Sn₂Cd₂SeTe₃ (Pm) was studied in r²SCAN, where its unit cell volume equals 271.9 Å³, its number of formula units Z equals 1 and its volume per atom equals 33.98 Å³.